Simulation summary

With r²SCAN, we obtain for La8MgAl2 (No. 71) an absorption of a small sphere in water (400 to 700 nm) of 16 μm²/μm³ and an absorption of a small sphere in water (700 to 1350 nm) of 3.7 μm²/μm³.